DFT results

Task: estimate the r²SCAN result for Ga3ZnCa (space group I-4m2, #119).
Answer: unit-cell volume (10 atoms) 190.6 Å³

Q: What does r²SCAN give for W5Ta3 (space group Im-3m, #229)?
A: The unit cell volume (Z = 2) is 264.5 Å³.